With r2SCAN+rVV10, we obtain for Cu2NaP2Rb3 in Pm a quadrupole coupling size (Cu) of 54.0 MHz and a highest NQR line (Cu) of 27.0 MHz.
With r2SCAN, we obtain for MgRu4Sn6 in I-42m a resistivity times mean free path along worst axis of 90.1 ×10⁻¹⁶ Ω m².